When the (011) face of cobalt arsenide (space group Pnma) (As termination above Co) is calculated with r²SCAN, the WF is 4.97 eV.
We ran r2SCAN+U on Ca5VO6 (space group C2/m) and found that its bulk modulus B0 is 125 GPa.
We ran r2SCAN+rVV10 on Sb2Te3 (space group P-3m1) and found that its avg. Bader charge (Sb) is 0.61 e and its avg. Bader charge (Te) is -0.41 e.
We ran r²SCAN on the (011) face of ordered Hf1.5Ti0.5Sb (space group Immm) (half a layer of Sb termination above Ti and, on the other side, half a layer of Sb termination above Hf) and found that its average surface formation energy is 1.60 J/m^2 and its mean tensile surface stress averaged over in-plane directions is 2.3 N/m.
When Cs2AgPbF6 (space group Fm-3m) is calculated with r²SCAN, the average Bader volume per Cs atom is 34.0 Å^3, the average Bader volume per Ag atom is 16.5 Å^3, the average Bader volume per Pb atom is 18.0 Å^3 and the average Bader volume per F atom is 15.5 Å^3.
When bismuth selenoiodide (space group P21/m) is calculated with r2SCAN+rVV10 shifted to the HSE06 gap, the calculated absorption threshold measured from the band-gap energy is 0.37 eV, the threshold energy for direct absorption of 10 per micrometer is 2.72 eV, the direct optical absorption coefficient α at λ = 589 nm is 0.22 per μm and the ideal PCE at 0.5 μm absorber thickness (direct transitions only) is 15.0 %.
We ran r²SCAN on MgFePt6 (space group P4/mmm) and found that its 11 component of the elastic stiffness tensor in Voigt notation is 308 GPa, its 12 component of the elastic stiffness tensor in Voigt notation is 181 GPa, its 13 component of the elastic stiffness tensor in Voigt notation is 184 GPa, its 33 component of the elastic stiffness tensor in Voigt notation is 314 GPa, its 44 component of the elastic stiffness tensor in Voigt notation is 115 GPa and its 66 component of the elastic stiffness tensor in Voigt notation is 112 GPa.
When LaIrCu4 (space group Cmmm) is calculated with r²SCAN, the plasma energy ħω_p is 4.21 eV, the √⟨v_F²⟩ is 6.04 ×10⁵ m/s, the ρ0 × λ is 17.7 ×10⁻¹⁶ Ω m², the minimum plasma frequency is 2.98 eV, the maximum plasma energy ħω_p is 5.35 eV and the ρ0λ along the best axis is 11.2 ×10⁻¹⁶ Ω m².
When Pb4SSe2Te (space group Cmmm) is calculated with PET-OMAD-S (machine-learned potential), the cell volume per atom is 28.9 A^3/atom.
We ran SCAN on K2SBr3F3 (space group Fmm2) and found that its calculated band gap is 1.79 eV.
We ran r2SCAN with spin–orbit coupling on V5MoCr4 (space group P4/mmm) and found that its magnetocrystalline anisotropy energy per unit volume is -0.12 MJ/m³ and its magnetocrystalline energy is -0.010 meV per magnetic atom.
We ran HSE06 on BaCaPtO3 (space group C2/m) and found that its cell volume per atom is 15.4 A^3/atom.
We ran r²SCAN on Ba4Sb2O9 (space group P63/m) and found that its Ba 5p electron count per atom (filled states) is 5.9, its normalized first moment of the occupied Ba 5p projected density of states about the VBM is -10.47 eV, its Sb 5s electron count per atom (filled states) is 0.7, its normalized first moment of the occupied Sb 5s projected density of states about the VBM is -6.83 eV, its Sb 5p electron count per atom (filled states) is 1.1 and its normalized first moment of the occupied Sb 5p projected density of states about the VBM is -3.57 eV.
When a film of Ni (111) on CuAlO2 (01−12) is calculated with r2SCAN+rVV10 with HSE06 band edges, the Schottky barrier height for electrons is 1.86 eV.
When RaSr2CoO5 (space group I4/mcm) is calculated with HSE06, the magnitude of the largest Co magnetic moment within atomic spheres is 3.04 μB and the magnitude of the largest O magnetic moment within atomic spheres is 0.37 μB.
We ran r²SCAN on Ba2Zn7Al (space group P-4m2) (remark: metallic, and in good metals electrons carry most of the heat) and found that its B/G is 3.43, its compressional wave velocity is 3.30 km s⁻¹, its shear wave velocity is 1.51 km s⁻¹, its Debye-averaged speed of sound is 1.70 km s⁻¹, its θD is 181 K and its minimum phonon thermal conductivity is 0.45 W/(m·K).
We ran r2SCAN+rVV10 on LaAuS (space group R-3m) and found that its heat of formation is -1.61 eV atom⁻¹.
When RuGe2 (space group I4/mcm) is calculated with r2SCAN-L, the heat of formation is -0.07 eV atom⁻¹.
We ran r2SCAN+U+rVV10 on iron(II) bromide (space group C2/m) (remark: elastically unstable) and found that its theoretical density is 4.68 g/cc. In experiments on FeBr2 (CdI2 type, P-3m1), the density is 4.64 g/cm³.
We ran r²SCAN on WP2 on 6H-SiC(000-1) and found that its interfacial energy per unit area (γ_int) is 1.54 J/m^2.
We ran r2SCAN+rVV10 on beryllium telluride (space group R-3m) and found that its nearest-neighbour Be–Te distance is 2.45 Å.
When CH3NH3AsO2·H2O (space group P21) is calculated with HSE06, the calculated minimum vertical gap between the valence and conduction bands is 5.33 eV and the calculated band gap in the presence of spin-orbit coupling is 5.13 eV.
When BaSF6 (space group C2) is calculated with r²SCAN, the electron Fröhlich parameter αe is 11.5, the hole Fröhlich coupling constant is 14.9 and the average LO phonon energy is 37 meV.
We ran PBEsol on TiCo2CuAlGa (space group Pmm2) (Pmm2 order with 0% unlike pairs) and found that its heat of formation is -0.39 eV atom⁻¹.